GGA-PBEsol predicts that La2Au4AgSn3 (P-4m2) has a volume of the conventional unit cell (10 atoms) of 231.5 Å³.

PET-OMat-S (machine-learned potential) gives TbHO2 (P21/m) a unit cell volume (8 atoms) of 91.68 Å³.

r²SCAN+SOC predicts that AgLaSn (P6₃/mmc) has a unit cell volume of 163.2 Å³, a number of atoms in the cell of 6 and a volume per atom of 27.20 Å³.

DFT-LDA gives AgAu₂Sn (P6̄m2) a unit cell volume (4 atoms) of 81.56 Å³.